When monoclinic BC$_{3}$F$_{5}$K (No. 14) is calculated with DFT-r2SCAN, the density of states effective mass for electrons is 9.2 mₑ, the conduction-band effective DOS at 300 K is 7e+20 cm^-3, the energy separation to the next conduction band is 0.00 eV, the hole mass is 17 mₑ, the valence-band density-of-states effective mass is 13 mₑ and the effective DOS N$_{v}$ (T = 300 K) is 1.2e+21 cm^-3. We ran DFT-r2SCAN on tetragonal Al$_{4}$PtSi$_{2}$Tb$_{2}$ (No. 139) and found that its crystallographic density D$_{x}$ is 6.63 g/cm^3, its E$_{hull}$ (compound itself excluded from the hull) is 14 meV per atom and its electronic DOS g(E$_{F}$) is 0.31 per eV per atom. We ran r2SCAN+rVV10 on the cubic ZnSe(110)/tetragonal CuAlSe$_{2}$(110) heterointerface (remark: this method missed its lab check) and found that its conduction-band edge of ZnSe above that of CuAlSe$_{2}$ is -0.58 eV. When holes in CdBe4Te5 (I-4m2) is calculated with HSE06 with spin–orbit coupling, the thermopower at 900 K for a doping level of 1e+18 cm⁻³ is 611 uV/K, the thermopower at 900 K for a doping level of 1e+19 cm⁻³ is 414 uV/K, the thermopower at 900 K for a doping level of 1e+20 cm⁻³ is 230 uV/K and the thermopower at 900 K for a doping level of 1e+21 cm⁻³ is 90 uV/K.